formula & space group & system & theory & result \\
\hline
Sc$_{3}$HfPt$_{4}$ & No. 47 & - & r2SCAN & spectral position of the reflectivity minimum 450 nm; reflectivity at the dip 13 % \\
Ba2Ag4InGe3 & P-4m2 & - & r2SCAN & ε$_{2}$ at 3 eV excluding the intraband (Drude) term 9.0; ε$_{2}$ at 5 eV excluding the intraband (Drude) term 6.3 \\
Ca3LaZn4 & P4/mmm & - & r2SCAN & absolute value of the nuclear quadrupole coupling constant of zinc 0.678 MHz; highest zero-field quadrupole resonance frequency of the Zn nuclei 0.189 MHz \\
Mg$_{3}$MnO$_{4}$ & No. 47 & - & r²SCAN+U & electron effective mass along b 0.36 m_e; electron mass parallel to the c-axis 0.36 m_e; electron effective mass along [100] 0.37 m_e \\
tetragonal silicon(IV) sulfide & - & (100) in-plane biaxial strain of +1.6% & PBEsol on HSE06 bands + spin-orbit coupling & μ$_{n}$ (directional avg., T = 300 K) 106.8 cm²/(V s); electron mobility at 300 K averaged over directions in the strained plane 112.4 cm²/(V s); μ$_{e}$,⊥(300 K) along the strain-plane normal 95.77 cm²/(V s); Tr(μ$_{h}$)/3 at T = 300 K 21.69 cm²/(V s); average μ$_{h}$ in the strain plane at 300 K 18.66 cm²/(V s); hole mobility μ$_{h}$ normal to the plane of strain at 300 K 27.76 cm²/(V s) \\
In$_{0.75}$Ga$_{0.25}$TaO$_{4}$ & No. 13 & random solid solution & r2SCAN & mean nearest-neighbor Ga–O bond distance 2.03 angstrom; mean nearest-neighbor In–O bond distance 2.16 angstrom \\
CoAl$_{3}$ & No. 62 & - & r2SCAN & Co root mean square displacement (1D RMSD) at 0 K 0.039 angstrom; Al root mean square displacement (1D RMSD) at 0 K 0.052 angstrom \\
C$_{14}$H$_{17}$NO$_{3}$ & No. 2 & - & r²SCAN+rVV10 & m$_{e}$* at 14° from the (100) plane normal 2.6 m_e; effective electron mass along a direction 13° from [010] 7.8 m_e \\
chalcopyrite-type zinc silicon diphosphide & - & - & r2SCAN & elastic stiffness C11 149 GPa; elastic stiffness C12 62.3 GPa; elastic stiffness C13 67.9 GPa; elastic stiffness C33 148 GPa; elastic stiffness C44 77.6 GPa; elastic stiffness C66 75.2 GPa \\
TiTa6Mo2 & C2/m & - & r2SCAN & product of resistivity and electron mean free path along the least favourable axis 14.5 ×10⁻¹⁶ Ω m² \\
Y$_{2}$Au$_{2}$Al & No. 65 & - & PET-MAD-S 1.6 (machine-learned potential) & frequency of the lowest Γ-point optical mode (negative values denote imaginary frequencies) 71.01 cm⁻¹ \\
RbNi(CO$_{3}$)$_{2}$ & No. 15 & - & r²SCAN+U & magnetization M 0.00 μ_B/atom \\
CaLa$_{2}$CoO$_{6}$ & No. 14 & - & r²SCAN+U & Pugh's ductility index (B/G) 2.39; longitudinal speed of sound 6.10 km s⁻¹; transverse acoustic velocity 3.16 km s⁻¹; average sound speed v$_{avg}$ 3.54 km s⁻¹; Debye temperature T$_{D}$ 449 K; lower limit of lattice thermal conductivity 1.3 W/m-K \\
LaMgON & No. 26 & - & r2SCAN & m$_{e}$* (DOS) 0.44 m_e; effective conduction band density of states (300 K) 7.2e+18 cm^-3; energy offset of the second conduction band from the first 1.67 eV; effective mass of holes 1.1 m_e; m$_{dh}$* 4.1 m_e; effective valence band density of states (300 K) 2.1e+20 cm^-3 \\
Ti3Ta2NbW3Al3 & Cmm2 & - & PET-OMAD-S (machine-learned potential) & speed of sound (shear waves, polycrystal) 2.631 km s⁻¹; Debye temperature from elastic constants 346.3 K \\
Hf$_{4}$NbRh$_{3}$ & No. 47 & - & r2SCAN & bare intraband plasma frequency ħω_p 4.36 eV; minimum principal-axis bare plasma energy ħω_p,min 3.07 eV; lowest bulk plasmon energy 12.43 eV; plasmonic figure of merit −ε′/ε″ at 633 nm 0.25; total solar absorptance of an opaque surface 38 %; daylight transmittance of a 10 nm film 25 % \\